First-principles data

A7 antimony (P = 0.5 GPa) was studied in r2SCAN, where its Drude plasma energy (mean over directions) equals 2.510 eV, its Drude plasma energy (in the basal plane) equals 2.873 eV, its Drude plasma energy (along c) equals 1.549 eV, its resistivity times mean free path, ρλ (mean over directions) equals 79.76 10⁻¹⁶ Ω m², its resistivity times mean free path, ρλ (in the basal plane) equals 62.47 10⁻¹⁶ Ω m² and its resistivity times mean free path, ρλ (along c) equals 178.6 10⁻¹⁶ Ω m².
Sn2Ag (Fm-3m) was studied in PBEsol, where its Drude plasma energy (mean over directions) equals 8.341 eV and its resistivity times mean free path, ρλ (mean over directions) equals 8.653 10⁻¹⁶ Ω m².